Compound & Symmetry & Functional & Remark & Result \\
\hline
trigonal YAlN2 & P3m1 & LDA & - & cell volume V (4 atoms) 55.14 Å³ \\
cubic TaNbMo2 & Fm-3m & PET-MAD-S 1.6 (machine-learned potential) & - & cell volume V 268.9 Å³; number of formula units Z 4; volume per atom 16.81 Å³ \\
RbGaAsH & P3m1 & HSE06 & - & cell volume V 92.28 Å³; number of atoms in the cell 4 \\
Rb3KNb4N8 & P212121 & r²SCAN & - & cell volume V 1217 Å³; number of formula units Z 4 \\
CsCdAs3O6 & R3 & PBEsol & - & cell volume V (hexagonal axes, Z = 3) 656.3 Å³ \\
cubic Zr12Ag2ZnGa & Fm-3 & BEEF-vdW & - & cell volume V (Z = 4) 1362 Å³ \\
tetragonal BaYF5 & P4/mmm & r²SCAN & - & cell volume V 98.68 Å³; number of formula units Z 1 \\
BaAg2S2 & I4/mmm & r²SCAN & - & cell volume V 227.5 Å³; number of atoms in the cell 10 \\
ZrNbWO6(AsO4) & P42 & r2SCAN+rVV10 & - & cell volume V 371.0 Å³; number of atoms in the cell 28 \\
orthorhombic TiCu3Al & Cmcm & SG4 & - & cell volume V 258.0 Å³; number of atoms in the cell 20 \\
Rb5CuBiP & R3m & SevenNet-l3i5 (machine-learned potential) & - & cell volume V (hexagonal axes, Z = 3) 952.0 Å³ \\
tetragonal V3Cr5 & P4/mmm & PBEsol & - & cell volume V (Z = 1) 93.65 Å³ \\
Cu4SnSiS6 & Cm & PBEsol & - & cell volume V 438.4 Å³; number of atoms in the cell 24 \\
orthorhombic BaAg4Se3 & Cmcm & r2SCAN+rVV10 & - & cell volume V 755.8 Å³; number of formula units Z 4 \\
orthorhombic NiSO4 & Cmcm & optB88-vdW & - & cell volume V (Z = 4) 257.5 Å³; volume per atom 10.73 Å³ \\
orthorhombic Zn2CdO3 & Immm & MACE-MPA-0 (machine-learned potential) & - & cell volume V (Z = 2) 153.5 Å³; volume per atom 12.79 Å³ \\
tetragonal CuGa2SbSe2 & I-4m2 & PBEsol & - & cell volume V 286.6 Å³; number of formula units Z 2 \\
trigonal Ge3Si2C & P3m1 & PBEsol & - & cell volume V 218.0 Å³; number of formula units Z 2 \\
triclinic Cu2Hg2O5 & P-1 & r2SCAN+rVV10 & - & cell volume V 647.5 Å³; number of atoms in the cell 54 \\
hexagonal TaZn2 & P63/mmc & r²SCAN & - & cell volume V (12 atoms) 174.6 Å³ \\
SrCu2GaSn & Imm2 & optB88-vdW & - & cell volume V (Z = 2) 214.8 Å³ \\
MgAl4As4 & P-3m1 & r²SCAN & - & cell volume V 199.3 Å³; number of formula units Z 1 \\
1T-TaTe2 & P-3m1 & sX-LDA & - & cell volume V 77.05 Å³; number of atoms in the cell 3 \\
cubic CdSn & Pm-3m & vdW-DF3-opt2 & - & cell volume V (Z = 1) 50.03 Å³ \\
hexagonal Zn3Ag & P-6m2 & WC & - & cell volume V 58.92 Å³; number of formula units Z 1 \\
ThCr2Si2-type PrCo2Si2 & I4/mmm & PBE & doubtful: the cell may not be fully relaxed & cell volume V 153.8 Å³; number of formula units Z 2 \\
trigonal Ag3In2 & P-3m1 & HSE06 & - & cell volume V 107.1 Å³; number of atoms in the cell 5 \\
orthorhombic CsCuMo3O10 & Pnma & r2SCAN+U & - & cell volume V (Z = 4) 929.4 Å³ \\
trigonal Ba2Ni2Ag & P-3m1 & r²SCAN & - & cell volume V (Z = 1) 155.9 Å³; volume per atom 31.18 Å³ \\
rhombohedral Ti2Ru5 & R-3m & HSE06 & - & cell volume V (hexagonal axes) 298.3 Å³; number of formula units Z 3 \\
trigonal GeBi4Te7 & P-3m1 & rev-vdW-DF2 & - & cell volume V (Z = 1) 400.2 Å³ \\
rock-salt GeSe & Fm-3m & r2SCANh & - & cell volume V 177.4 Å³; number of formula units Z 4 \\